DFT results

Compound & Symmetry & System & Functional & Result \\
\hline
tungsten molybdenum chromium nitride (W$_{2}$Mo$_{2}$CrN$_{5}$) & P3m1, No. 156 & +0.75% axial strain in the [0001] direction & DFT (LDA) & N(E) within ~0.2 eV of E$_{F}$ 0.648 states/eV per atom \\
TaRu$_{3}$ intermetallic & P$\bar{6}$m2, No. 187 & - & PBEsol with spin–orbit coupling & electron-phonon interaction constant λ$_{el}$-ph 0.68; percentage of the electron-phonon coupling constant λ from the three lowest branches 43 %; superconducting T$_{c}$ 4.0 K; anisotropic superconducting transition temperature 4.3 K; T$_{c}$^McMillan 4.4 K; superconducting transition temperature from the Allen–Dynes formula 4.5 K \\
Ba$_{3}$Pd$_{7}$In$_{2}$ intermetallic & R$\bar{3}$m, No. 166 & - & DFT (r2SCAN) & volume 22 Å³/atom \\
Cu$_{2}$POF$_{5}$ & Imm2, No. 44 & - & SevenNet-0 (machine-learned potential) & lowest zone-centre optic mode frequency (negative when imaginary) -94.40 1/cm \\
potassium sodium silver fluoride (KNaAgF$_{6}$) & C2, No. 5 & - & hybrid DFT (HSE06) & theoretical minimum direct band gap 2.22 eV \\
MnRh5In4 & P4/mmm & - & DFT (r2SCAN) & rigidity modulus 73.1 GPa; Young's modulus 192 GPa; Poisson's ratio ν 0.31; mass density 10.7 g/cm³; bulk modulus 173 GPa; universal anisotropy 0.48 \\
weberite-type Nd$_{3}$NbO$_{7}$ & Pnma, No. 62 & T = 300 K & DFT (r2SCAN) & phonon thermal conductivity in the a direction inside one 100 nm grain 2.4 W m⁻¹ K⁻¹; lattice thermal conductivity along the b axis within a single 100 nm grain 2.0 W m⁻¹ K⁻¹; lattice thermal conductivity κ$_{L}$ of an individual 100 nm crystallite along the c axis 1.8 W m⁻¹ K⁻¹ \\
octachloronaphthalene (C$_{10}$Cl$_{8}$) & P2$_{1}$/c, No. 14 & sulfur at the chlorine position, Wyckoff position 4e at (0.47, 0.5, 0.16), chemical potentials fixed by the host's decomposition products & r2SCAN+rVV10 with HSE06 band edges & energy of formation for net charge +1 with the electron chemical potential at the VBM 2.13 eV; energy of formation for net charge 0 with the electron chemical potential at the VBM 1.41 eV; energy of formation for net charge -1 with the electron chemical potential at the VBM 3.12 eV \\